We ran r2SCAN on orthorhombic Au3CuMn5 [Amm2, no. 38] and found that its crystal density is 11.21 g cm⁻³, its ΔE vs. competing phases is 35 meV atom⁻¹, its atomization energy per atom is 3.64 eV/atom and its total DOS at the Fermi energy is 0.25 per eV per atom. When monoclinic Zr7Y3Si6 [Pm, no. 6] is calculated with r2SCAN, the crystal density is 5.39 g cm⁻³, the atomization energy per atom is 5.82 eV/atom and the total DOS at the Fermi energy is 0.579 per eV per atom. We ran r2SCAN on orthorhombic Mn4NaAsSe3 [Pmm2, no. 25] and found that its crystal density is 3.75 g cm⁻³ and its atomization energy per atom is 3.54 eV/atom. When tetragonal ZnNa2SiSe4 [I-4, no. 82] is calculated with r2SCAN+rVV10, the crystal density is 3.78 g cm⁻³, the ΔE vs. competing phases is 24 meV atom⁻¹ and the atomization energy per atom is 3.38 eV/atom. We ran r2SCAN on hexagonal CdPb2F6 [P-62m, no. 189] and found that its crystal density is 8.41 g cm⁻³ and its ΔE vs. competing phases is 27 meV atom⁻¹. We ran r2SCAN+U on MnFeCrTcO6 [R3] and found that its crystal density is 5.63 g cm⁻³. We ran r2SCAN on tetragonal Os4ReW2SiB2 [P4/mbm, no. 127] and found that its crystal density is 18.14 g cm⁻³, its ΔE vs. competing phases is 17 meV atom⁻¹, its atomization energy per atom is 7.55 eV/atom and its total DOS at the Fermi energy is 0.30 per eV per atom. We ran r2SCAN on orthorhombic manganese dioxide [Pbcn, no. 60] and found that its crystal density is 5.33 g cm⁻³, its ΔE vs. competing phases is 15 meV atom⁻¹ and its atomization energy per atom is 4.96 eV/atom. In experiments on MnO2 (phase not stated), the density is 5.03 g/cm³ (given as specific gravity) and the cohesive energy is 4.5 eV per atom. When tetragonal Ga5CoY [P4/mmm, no. 123] is calculated with r2SCAN, the crystal density is 6.96 g cm⁻³, the ΔE vs. competing phases is -1 meV atom⁻¹, the atomization energy per atom is 3.74 eV/atom and the total DOS at the Fermi energy is 0.26 per eV per atom. When AgAuF9 [P1] is calculated with PBE, the crystal density is 4.20 g cm⁻³, the ΔE vs. competing phases is 56 meV atom⁻¹ and the atomization energy per atom is 2.23 eV/atom. We ran r2SCAN on monoclinic BeMgB2O5 [P21/c, no. 14] and found that its crystal density is 2.70 g cm⁻³, its ΔE vs. competing phases is 39 meV atom⁻¹ and its atomization energy per atom is 6.34 eV/atom. When B2 AgSc (+2% uniaxial deformation along [001]) is calculated with PBEsol, the crystal density is 6.545 g cm⁻³, the average distance from each atom to its closest neighbor is 2.932 Å, the minimum first-shell distance around Sc is 2.932 Å, the distance from scandium to the furthest atom in its first coordination sphere is 2.932 Å and the mean ε_trans is -0.859 %. We ran r2SCAN on cubic HfSb [P213, no. 198] and found that its crystal density is 11.29 g cm⁻³, its ΔE vs. competing phases is 12 meV atom⁻¹, its atomization energy per atom is 5.07 eV/atom and its total DOS at the Fermi energy is 0.40 per eV per atom. We ran r2SCAN+rVV10 on cubic rubidium lead tribromide [Pm-3m, no. 221] and found that its crystal density is 4.37 g cm⁻³, its ΔE vs. competing phases is 85 meV atom⁻¹ and its atomization energy per atom is 3.05 eV/atom. We ran PBEsol on tetragonal NiCu3S4 [I-42m, no. 121] and found that its crystal density is 4.76 g cm⁻³ and its total DOS at the Fermi energy is 0.77 per eV per atom. When ThIrSb [P-62m] is calculated with r2SCAN, the crystal density is 13.01 g cm⁻³, the ΔE vs. competing phases is 165 meV atom⁻¹, the atomization energy per atom is 6.09 eV/atom and the total DOS at the Fermi energy is 0.50 per eV per atom. We ran r2SCAN+rVV10 on monoclinic Hg3SiF6 [P2/m, no. 10] and found that its crystal density is 7.34 g cm⁻³ and its ΔE vs. competing phases is -26 meV atom⁻¹. We ran r2SCAN+D4 on triclinic Pt5C2O2Cl10 [P1, no. 1] and found that its crystal density is 5.28 g cm⁻³. We ran r2SCAN+D4 on orthorhombic GeWO4 [Pmmn, no. 59] and found that its crystal density is 5.39 g cm⁻³ and its ΔE vs. competing phases is 155 meV atom⁻¹. When tetragonal Rh4La3Ge4 [I4/mmm, no. 139] is calculated with PBEsol, the crystal density is 8.53 g cm⁻³ and the total DOS at the Fermi energy is 0.61 per eV per atom. Measurements on Rh4La3Ge4 (U3Ni4Si4 type, Immm) find a density of 8.32 g/cm³. When orthorhombic NdLiGeO4 [Pbcn, no. 60] is calculated with HSE06, the crystal density is 5.82 g cm⁻³ and the ΔE vs. competing phases is -5 meV atom⁻¹. We ran r2SCAN on cubic NbSrO3 and found that its crystal density is 5.76 g cm⁻³, its ΔE vs. competing phases is 4 meV atom⁻¹, its atomization energy per atom is 6.44 eV/atom and its total DOS at the Fermi energy is 0.24 per eV per atom. We ran r2SCAN+rVV10 on monoclinic ScBiTe3 [C2/m, no. 12] and found that its crystal density is 6.45 g cm⁻³, its ΔE vs. competing phases is 41 meV atom⁻¹ and its atomization energy per atom is 3.67 eV/atom. We ran r2SCAN on monoclinic BaSbH [P21/m, no. 11] and found that its crystal density is 4.76 g cm⁻³, its ΔE vs. competing phases is 122 meV atom⁻¹, its atomization energy per atom is 3.01 eV/atom and its total DOS at the Fermi energy is 0.07 per eV per atom.